Compound & Symmetry & Functional & Plasma frequency [eV] & Rms Fermi velocity [×10⁵ m/s] & Resistivity times mean free path [×10⁻¹⁶ Ω m²] & Lowest plasma frequency [eV] & Highest plasma frequency [eV] & Resistivity times mean free path along best axis [×10⁻¹⁶ Ω m²] \\
\hline
TbNiAl2 & Cmcm & r²SCAN & 3.92 & 5.15 & 17.5 & 3.14 & 4.70 & 12.2 \\